First-principles data

| formula | symmetry | theory | result |
|---|---|---|---|
| tetragonal Mn$_3$Co$_2$Ni | P4/mmm | MEAM (force field) | unit cell volume (6 atoms) 68.73 Å³; volume per atom 11.45 Å³ |
| CsInO2 | I-42d | GGA-PBE | unit cell volume 349.9 Å³; number of formula units Z 4; volume per atom 21.87 Å³ |
| triclinic NaMnPO$_5$ | P$\bar{1}$ | PET-OMat-S (machine-learned potential) | unit cell volume 174.5 Å³; number of formula units Z 2 |
| YZrRe3Os | P63mc | r²SCAN | unit cell volume (Z = 2) 213.0 Å³ |